Simulation summary

r2SCAN linear response run on CoMnI₄ (space group P222₁, no. 17), transition: Néel finished: Curie-Weiss temperature from linear response = -194 K, magnon bandwidth from linear-response theory = 36 meV, linear-response magnon speed = 11.7 km/s
PBE+U linear response run on Mg₃NiO₄ (space group Pm-3m, no. 221), transition: Néel finished: Curie-Weiss temperature from linear response = -500 K, magnon bandwidth from linear-response theory = 132 meV, linear-response magnon speed = 48.6 km/s
PBE linear response run on LiMnNiSi (space group F-43m, no. 216), transition: Curie finished: Curie-Weiss temperature from linear response = 1255 K, magnon bandwidth from linear-response theory = 198 meV
r2SCAN linear response run on Li₃CrMnP₂ (space group Pmm2, no. 25), transition: Curie finished: Curie-Weiss temperature from linear response = -2757 K